First-principles data

We ran r2SCAN meta-GGA on SnZn₂SiN₄ (No. 31) (for T = 300 K) and found that its upper cut-off frequency enclosing 50% of the integrated spectral thermal conductivity κ(ω) for 100 nm grains is 94 cm-1 and its upper cut-off frequency enclosing 90% of the integrated spectral thermal conductivity κ(ω) for 100 nm grains is 162 cm-1.